First-principles data

[r²SCAN] BaPt5Si12 (space group C2/m): plasma frequency = 2.22 eV, rms Fermi velocity = 4.13 ×10⁵ m/s, resistivity times mean free path = 47.4 ×10⁻¹⁶ Ω m², lowest plasma frequency = 0.89 eV, highest plasma frequency = 2.83 eV, resistivity times mean free path along best axis = 31.2 ×10⁻¹⁶ Ω m²
[r²SCAN] CaAgI2Br (space group C2): calculated smallest direct gap = 3.280 eV